Simulation summary

formula  space group  case  theory  remark  result
SiC(110) (zinc blende type)/Ag(001) interface  -  -  r2SCAN+rVV10  -  separation between the metal and substrate slabs 2.07 Å
cubic Sr(NO3)2  Pa-3, cubic  p-type conduction  HSE06+SOC  The holes are so heavy that they may hop rather than move in bands, which the calculation assumes  S at carrier concentration 1e+18 cm⁻³ and T = 900 K 862 μV K⁻¹; S at carrier concentration 1e+19 cm⁻³ and T = 900 K 664 μV K⁻¹; S at carrier concentration 1e+20 cm⁻³ and T = 900 K 465 μV K⁻¹; S at carrier concentration 1e+21 cm⁻³ and T = 900 K 266 μV K⁻¹
orthorhombic CaMnO3  Imma, orthorhombic  -  r2SCAN+U shifted to the HSE06 gap  -  n∞ 2.57; high-frequency dielectric constant 6.61; n(589 nm) 2.88; Δn(λ → ∞) 0.030; birefringence at a wavelength of 589 nm 0.056; photon energy at which the direct absorption coefficient reaches 1 μm⁻¹ 2.65 eV
orthorhombic La4Au2Zn3Ag3  Fmm2, orthorhombic  -  r2SCAN  -  average volume per atom 23.8 Å³ per atom
(11-20)-oriented hexagonal Na3Ca3InP4 surface  P6_3mc, hexagonal  Na (out of NaCa) termination above P, Ca (out of NaCa) and NaCaInP2, from the bulk band edges  r2SCAN  -  surface ionization potential (IP) 2.65 eV
monoclinic C2H11N2O4P  P2_1/c, monoclinic  -  r2SCAN+rVV10  -  occupation n_2p per C atom 2.9; occupied C 2p band centre relative to the VBM -5.08 eV; occupation n_1s per H atom 0.5; occupied H 1s band centre relative to the VBM -6.00 eV; occupation n_3p per P atom 1.1; occupied P 3p band centre relative to the VBM -4.55 eV
trigonal Ca3Pd2Zn2P4  P-3m1, trigonal  -  r2SCAN  -  3d-projected local density of states at the Fermi level per eV per calcium atom 0.15; 4d-projected local density of states at the Fermi level per eV per palladium atom 0.46; 3d-projected local density of states at the Fermi level per eV per zinc atom 0.001; 3p-projected local density of states at the Fermi level per eV per phosphorus atom 0.36
RbLaO2(0001) (R-3m)/SnO2(100) (P4_2/mnm) interface, fit 2  -  -  r2SCAN+rVV10  -  work per unit area to separate the interface into two free surfaces 0.566 J/m^2; shortest interfacial contact distance 2.94 Å; interface dipole potential -4.16 eV
monoclinic Cu2Ga2SeS3  C2, monoclinic  Cr on the Cu site (CrCu)  HSE06  -  donor level (+/0) above Ev 0.85 eV; donor level (+/0) below Ec 1.08 eV
tetragonal HfZrIr2As2  P-4m2, tetragonal  -  HSE06  -  calculated band gap 0.71 eV
tetragonal Al2SnTe  I-42d, tetragonal  -  r2SCAN+rVV10  -  √⟨u²⟩ per Cartesian component for Al at 0 K 0.057 Å; √⟨u²⟩ per Cartesian component for Sn at 0 K 0.042 Å; √⟨u²⟩ per Cartesian component for Te at 0 K 0.040 Å
monoclinic K2ErBiSe4  P2/m, monoclinic  -  r2SCAN+rVV10  -  principal component of the electric field gradient at the bismuth site 4.59 ×10²¹ V/m²; Bi-site field-gradient asymmetry parameter 0.43; magnitude of e²qQ/h at the Bi site 46.8 MHz; highest ν_NQR(Bi) 7.69 MHz
rhombohedral Ba3LaInO6  R-3c, rhombohedral  calculated at 300 K  r2SCAN  -  cubic anharmonicity of the forces at classical thermal amplitudes as a percentage of the harmonic term 16; four-phonon scattering as a percentage of all scattering of heat-carrying phonons 8; tunnelling contribution as a percentage of thermal conductivity 13
trigonal K2ZrAs2S6  P-3, trigonal  -  r2SCAN+rVV10  -  hole effective mass in the ab plane 1.1 m_0; hole mass parallel to the c-axis 5.3 m_0
Cs3As2Cl9  P-3m1  -  r2SCAN+rVV10  -  mn* parallel to the (001) plane 0.62 m_0; effective electron mass in the c direction 0.58 m_0
tetragonal Tl2EuP4O12  I-4, tetragonal  -  r2SCAN  -  magnetic moment per atom 0.37 μ_B/atom
orthorhombic La2Cu2Si  Cmmm, orthorhombic  -  r2SCAN  -  C_abs/V of a small sphere in water (400–700 nm) 17 μm²/μm³; C_abs/V of a small sphere in water (700–1350 nm) 5.6 μm²/μm³
orthorhombic Ca2MgBiSb  Cmc2_1, orthorhombic  p-type conduction  HSE06+SOC  -  highest power factor normalised by the relaxation time at 300 K 2.1 ×10¹⁰ W/(m K² s); highest power factor normalised by the relaxation time at 600 K 7.6 ×10¹⁰ W/(m K² s); highest power factor normalised by the relaxation time at 900 K 15 ×10¹⁰ W/(m K² s)
rhombohedral Sc4In2AlN7  R3m, rhombohedral  -  HSE06  -  calculated band gap 2.08 eV
Mg8Rh4B  Fd-3m  -  r2SCAN  -  shear modulus 30.7 GPa; E 81.9 GPa; Poisson's ratio 0.33; ρ_calc 4.57 g/cm^3; bulk modulus of elasticity 82.6 GPa; universal anisotropy index (5G_V/GR + KV/KR − 6) 0.01
rhombohedral BaLa(BO3)2  R-3, rhombohedral  -  r2SCAN  -  B0 74 GPa
LiSrBiS3  P21/m  -  r2SCAN  -  ΔE_hull 34 meV/atom; cohesive energy of the solid 3.77 eV per atom; ρ_calc 4.58 g/cm^3; ΔHf (incl. SOC) -1.293 eV per atom
monoclinic NaBi5Nb4O18  Cm, monoclinic  -  r2SCAN  -  ΔE_hull 0.0 meV/atom; cohesive energy of the solid 5.40 eV per atom; ρ_calc 7.54 g/cm^3; ΔHf (incl. SOC) -2.125 eV per atom
orthorhombic TiGa2  Cmmm, orthorhombic  -  r2SCAN  -  occupation n_3d per Ti atom 3.0; band center ε_3d − EF of occupied Ti states -1.77 eV; occupation n_4s per Ga atom 1.0; band center ε_4s − EF of occupied Ga states -6.82 eV; occupation n_4p per Ga atom 2.2; band center ε_4p − EF of occupied Ga states -3.91 eV
monoclinic AgPS3  C2/m, monoclinic  -  r2SCAN  -  energy offset between the first and second valence bands 0.07 eV
tetragonal Ca2Cu4ZnGe3  P-4m2, tetragonal  neutral Zn on the Cu site (ZnCu) (site 2 of 3), vs. pure elements, 30 atoms/cell  MACE-MPA-0 (machine-learned potential)  -  energy of formation -0.09 eV
monoclinic Sc8PdCu2  C2/m, monoclinic  -  r2SCAN  -  principal component of the electric field gradient at the palladium site 2.37 ×10²¹ V/m²; Pd-site field-gradient asymmetry parameter 0.85; magnitude of e²qQ/h at the Pd site 37.8 MHz; highest ν_NQR(Pd) 10.2 MHz; principal component of the electric field gradient at the copper site -4.08 ×10²¹ V/m²; Cu-site field-gradient asymmetry parameter 0.49
orthorhombic TlTaS3  Pnma, orthorhombic  -  r2SCAN shifted to the HSE06 gap  -  calculated absorption threshold measured from the band-gap energy 0.21 eV; photon energy at which the direct absorption coefficient reaches 10 μm⁻¹ 1.79 eV; optical absorption coefficient for vertical transitions at a wavelength of 589 nm 21 per μm; ideal solar cell efficiency for a 0.5 μm thick absorber with direct absorption only 26.5 %
monoclinic Pd8PtAs2  C2/m, monoclinic  -  r2SCAN  -  occupation n_4p per As atom 3.3; band center ε_4p − EF of occupied As states -5.12 eV
orthorhombic ordered Mg0.5Zn1.5Au  Immm, orthorhombic  -  r2SCAN  -  lightness (L*) 89; a* (CIELAB colour) -2; colour coordinate b* 3; C*ab 3
orthorhombic MgZr2Rh2  Immm, orthorhombic  -  r2SCAN  -  occupation n_4d per Zr atom 3.1; band center ε_4d − EF of occupied Zr states -2.33 eV; occupation n_4d per Rh atom 8.4; band center ε_4d − EF of occupied Rh states -2.92 eV
rhombohedral SnNb(PO4)3  R3c, rhombohedral  -  r2SCAN+SOC  -  VB spin splitting 0.00 meV; energy separation of the spin-split conduction bands 0.00 meV